Simulation summary

Q: What does r2SCAN+rVV10 give for Pd₃CeRb₂S₆ in Fmmm, No. 69?
A: The electron mass (along a) is 7.5 m_e and the electron mass (along c) is 8.4 m_e.

Task: estimate the r²SCAN result for SnPdPt₂ in P4/mmm, No. 123.
Answer: formation energy -0.45 eV/atom

Q: What does r2SCAN+rVV10 give for VRaSeS₂ in Amm2, No. 38?
A: The resistivity times mean free path along worst axis is 208 ×10⁻¹⁶ Ω m² and the spin polarisation of current is 95 %.

Task: estimate the r²SCAN result for KGeH₃ in P2₁/m, No. 11.
Answer: energy above hull 0.0 meV/atom, cohesive energy 2.53 eV/atom and density 2.27 g/cm³

Task: estimate the rVV10 result for bismuthinite (Bi2S3) in Pnma (+1.5% biaxial strain in the (100) plane).
Answer: lowest optical phonon at the zone centre (negative if imaginary) 14.44 cm⁻¹

Q: What does r²SCAN give for AuPt₅La₆ in C2/m, No. 12?
A: The volume is 27.6 Å³/atom.

Q: What does r2SCAN+rVV10 give for C12H14Cl2I4N2Pb in P21/c?
A: The electrons per atom (filled shells, Cl 3p) is 5.1 and the band centre from the valence band top (filled shells, Cl 3p) is -3.67 eV.

Task: estimate the PET-OMat-S (machine-learned potential) result for Ga2B4As3Sb3 in P3m1.
Answer: lowest optical phonon at the zone centre (negative if imaginary) 44.26 cm⁻¹

Task: estimate the r²SCAN result for Na2Li2Zn15 in R-3m.
Answer: formation energy -0.10 eV/atom

Q: What does HSE give for Zn₂HgCdTe₄ in Pm, No. 6 (-2.4% equibiaxial strain in (001))?
A: The lattice constant a is 7.217 Å, the lattice constant b is 4.371 Å, the lattice constant c is 7.923 Å, the density is 6.340 g/cm³, the mean distance to the nearest neighbour is 2.681 Å and the shortest distance from Te to its first shell of neighbours is 2.631 Å.

Task: estimate the AM05+U result for Mn₃Mg₃Se₄Te₂ in P3m1, No. 156 (remark: not the ground state).
Answer: calculated band gap 0.74 eV

Q: What does HSE06+SOC give for electron transport in epsilon-TaN in P6̄2m, No. 189?
A: The Seebeck coefficient at 600 K (doping 1e+18 per cm³) is -1 μV/K, the Seebeck coefficient at 600 K (doping 1e+19 per cm³) is -1 μV/K, the Seebeck coefficient at 600 K (doping 1e+20 per cm³) is -1 μV/K and the Seebeck coefficient at 600 K (doping 1e+21 per cm³) is -3 μV/K.

Task: estimate the r2SCAN+rVV10 result for InGdBa₂Se₅ in Cmc2₁, No. 36.
Answer: elastic constant (C11) 88.8 GPa, elastic constant (C12) 23.6 GPa, elastic constant (C13) 32.5 GPa, elastic constant (C22) 53.8 GPa, elastic constant (C23) 27.8 GPa and elastic constant (C33) 60.2 GPa

Q: What does HSE give for PbZn4SeTe4 in R3m (remark: without LO-TO splitting)?
A: The highest zone-center phonon frequency is 203 cm-1.

Q: What does r²SCAN give for SrRhB₂O₆ in R3̄, No. 148?
A: The states at the Fermi level is 0.33 per eV per atom.

Task: estimate the GGA-PBEsol result for TiSiTaC₃ in Imm2, No. 44.
Answer: formation energy -0.24 eV/atom